{"compound": "Cu2WS4", "space_group": "P-42m", "method": "r2SCAN+rVV10 shifted to the HSE06 gap", "theoretical onset–gap separation (E_onset − E_gap) [eV]": 0.58, "direct absorption edge (α = 10 μm⁻¹) [eV]": 3.08, "linear absorption coefficient (direct transitions, 589 nm) [per μm]": 0.00, "maximum theoretical PV efficiency for a 0.5-micrometer-thick absorber (direct absorption only) [%]": 6.3}
{"compound": "K2PbSnCl6", "space_group": "R3, rhombohedral", "method": "MACE-MPA-0 (machine-learned potential)", "lowest zone-center optical phonon frequency (negative if imaginary) [cm-1]": 43.46}
{"compound": "Tb10B2Br15", "space_group": "P-1, triclinic", "method": "r2SCAN+rVV10", "modulus of rigidity [GPa]": 20.8, "elastic modulus [GPa]": 51.5, "lateral contraction ratio ν": 0.24, "density [g/cm^3]": 6.18, "bulk modulus [GPa]": 32.7, "A^U": 0.62}
{"compound": "(001)-oriented Mo2SbS2 surface", "space_group": "P21/m, monoclinic", "system": "outermost layer S, subsurface Sb", "method": "DFT-r2SCAN", "WF [eV]": 5.15}